Formula & Symmetry & Functional & Result \\
\hline
inverse trirutile Mn2TeO6 & P42/mnm & r2SCAN+rVV10 & unit cell volume 192.8 Å³; number of atoms in the cell 18 \\
orthorhombic Co2NiCuAl4 & Pmm2 & MACE-MPA-0 (machine-learned potential) & conventional cell volume 96.17 Å³; number of formula units Z 1 \\
cubic ordered Cd0.25Zn0.75S & P-43m & DFT (LDA) & cell volume V (8 atoms) 161.4 Å³ \\
tetragonal CdZn4SSe4 & I-4m2 & GAM & volume of the conventional unit cell 503.6 Å³; number of formula units Z 2 \\
rock salt InSe & - & DFT-HSE06 & unit cell volume (8 atoms) 200.8 Å³; volume per atom 25.11 Å³ \\
Ga8P5As2Sb & R3m & DFT-PBEsol & unit cell volume (hexagonal axes) 1041 Å³; number of formula units Z 3 \\
tetragonal LaPtGe2Si & I4mm & AM05 & unit-cell volume (Z = 2) 191.4 Å³ \\
rhombohedral ZnInAsSe & R3m & r2SCAN+rVV10 & volume of the conventional unit cell (hexagonal axes) 306.1 Å³; number of formula units Z 3 \\